r2SCAN+rVV10 gives In2SbTe3 (P-3m1) a cell volume V (Z = 2) of 372.4 Å³ and a volume per atom of 31.03 Å³.
r2SCAN gives AlBaP2O8 (P-3m1) a cell volume V (Z = 1) of 162.2 Å³.
HSE06 gives Nb5TaN6 (P-6) a cell volume V of 134.9 Å³ and a number of formula units Z of 1.
r2SCAN predicts that ZrAs2O7 (P21) has a cell volume V of 329.6 Å³ and a number of formula units Z of 2.
MACE-MPA-0 (machine-learned potential) predicts that normal spinel SnMg2O4 (Fd-3m) has a cell volume V (56 atoms) of 650.8 Å³.
r2SCAN+rVV10 predicts that Ca2LiSbO (P4/mmm) has a cell volume V of 97.90 Å³ and a number of atoms in the cell of 5.
PBEsol gives AlIn3NAs3 (P3m1) a cell volume V of 186.9 Å³ and a number of formula units Z of 1.
HSE06 gives Y3Ru2Au (P4/mmm) a cell volume V (6 atoms) of 123.7 Å³.
rev-vdW-DF2 gives SnHfS2Se2 (P3m1) a cell volume V (Z = 1) of 146.6 Å³.
PET-OMat-S (machine-learned potential) gives NiHf4 (Ibam) a cell volume V (Z = 4) of 398.0 Å³.
SevenNet-0 (machine-learned potential) gives SrHOCl (P63mc) a cell volume V (Z = 2) of 154.3 Å³.
PET-OMAD-S (machine-learned potential) predicts that alpha-MoSi2 has a cell volume V of 79.65 Å³ and a number of formula units Z of 2.
HSE06+D3 predicts that Nd2S3 (Pnma) has a cell volume V (20 atoms) of 453.6 Å³.
r2SCAN+rVV10 gives PdI2Br (C2/c) a cell volume V of 981.4 Å³ and a number of atoms in the cell of 32.
r2SCAN gives Ag2ScYSr2S2Se4 (C2/m) a cell volume V of 573.1 Å³ and a number of atoms in the cell of 24.
MS-B86bl gives L21 Ru2TiSi a cell volume V (Z = 4) of 212.7 Å³.
r2SCAN+rVV10 gives KTeF5 (Cm) a cell volume V of 222.9 Å³ and a number of formula units Z of 2.
HSE06 predicts that Mg2GeO4 (Pnma) has a cell volume V of 305.2 Å³ and a number of atoms in the cell of 28.
r2SCAN gives Be2GeON2 (Pmc21) a cell volume V of 208.3 Å³ and a number of formula units Z of 4.
PBEsol predicts that Sc3RuRh2Ga3 (P-62m) has a cell volume V of 144.8 Å³, a number of atoms in the cell of 9 and a volume per atom of 16.09 Å³.
PBEsol gives Zn3Cu2Sc3 (P-62m) a cell volume V of 133.8 Å³ and a number of atoms in the cell of 8.
HSE06 predicts that NaO4Cl (I-42m) has a cell volume V of 162.1 Å³ and a number of atoms in the cell of 12.
HSE06 gives Sr2Ge3Al (P-6m2) a cell volume V of 152.6 Å³, a number of formula units Z of 1 and a volume per atom of 25.43 Å³.
optB88-vdW predicts that AgIr2Ru3 (P3m1) has a cell volume V (Z = 1) of 88.35 Å³.
r2SCAN predicts that Ga4SiO8 (C2/m) has a cell volume V of 271.7 Å³ and a number of atoms in the cell of 26.
rSCAN predicts that face-centered cubic La has a cell volume V (4 atoms) of 148.0 Å³.
rev-vdW-DF2 predicts that PtSn2NbS8 (P2/m) has a cell volume V (Z = 1) of 255.1 Å³ and a volume per atom of 21.26 Å³.
HSE06 gives SnGe2SiSe8 (P2) a cell volume V of 352.1 Å³ and a number of formula units Z of 1.
r2SCAN+D4 predicts that As4S4N2H6 (C2) has a cell volume V of 587.8 Å³ and a number of atoms in the cell of 32.
WC predicts that fcc Au has a cell volume V (4 atoms) of 68.41 Å³.
r2SCAN+U predicts that OsNiNaO4 (Pmc21) has a cell volume V (28 atoms) of 295.7 Å³ and a volume per atom of 10.56 Å³.
LDA gives ReCaH9 (P63/mmc) a cell volume V (Z = 2) of 168.3 Å³.